First-principles data

At the r2SCAN level, Cd2Sn2AsSb3 (C2, No. 5) shows a shortest distance from As to its first shell of neighbours of 2.655 Å and a longest distance from As to its first shell of neighbours of 2.671 Å.